Simulation summary

Q: What does r2SCAN+rVV10 give for C10H9NO4 in P-1?
A: The E_above_hull is 336 meV/atom, the cohesive energy is 5.00 eV per atom and the crystal density is 1.57 g/cm3.

Task: estimate the DFT (r2SCAN) result for MgAuIn in P-62m.
Answer: average atomic basin volume of magnesium from Bader analysis 6.5 Å3, average atomic basin volume of gold from Bader analysis 31.4 Å3 and average atomic basin volume of indium from Bader analysis 23.4 Å3

Q: What does r2SCAN+rVV10 give for C18H15IO2S in P21?
A: The E_f is -0.10 eV per atom.

Q: What does DFT (r2SCAN) give for NaBi2OsO6 in R3?
A: The paramagnetic Curie temperature θp is -303 K.

Task: estimate the DFT (r2SCAN) result for Sc3MgPt2 in Pmc21.
Answer: reflectance trough wavelength 400 nm and reflectance at the dip 35 %

Q: What does r2SCAN+rVV10 give for scandium(III) selenide (Sc2Se3) in P21/m (temperature: 300 K)?
A: The ω at 50% κph accumulation (100 nm grains) is 60 1/cm and the ω at 90% κph accumulation (100 nm grains) is 156 1/cm.

Task: estimate the r2SCAN with HSE06 band edges result for Sn replacing In in praseodymium indate (PrInO3) in Pnma (remark: further charges may be stable).
Answer: unpaired electron count at charge +1 0.00 and unpaired electron count at charge 0 1

Q: What does r2SCAN with HSE06 band edges give for N on O's site in CsK2Ho(PO4)2 in P-3m1 (site 6i at 0.18 0.82 0.66)?
A: The unpaired electron count at charge +1 is 2, the unpaired electron count at charge 0 is 1 and the unpaired electron count at charge -1 is 0.00.

Q: What does r2SCAN + SOC give for MoCrIr2 in I4/mmm?
A: The μ_orb of Cr (spins ∥ c) is 0.033 μ_B, the orbital contribution to the Mo magnetic moment with spins oriented along the a axis is -0.008 μ_B and the orbital contribution to the Cr magnetic moment with spins oriented along the a axis is 0.038 μ_B.

Q: What does r2SCAN+rVV10 give for P63mc MoN(10-10) on P4/mmm SrNb4O6(001)?
A: The work of separation W_sep is 1.68 J/m2, the shortest interatomic distance across the interface is 2.05 angstrom and the Φ(MoN) − Φ(SrNb4O6) is 1.19 eV.

Task: estimate the r2SCAN + SOC result for Cs2FeCuH6 in P-3m1.
Answer: anisotropy constant K 0.054 MJ/m³ and E_MCA 0.053 meV per magnetic atom

Task: estimate the r2SCAN+U result for Li2FePuO6 in R3.
Answer: E_above_hull 41 meV/atom, crystal density 6.38 g/cm3 and ΔEf with SOC -2.295 eV per atom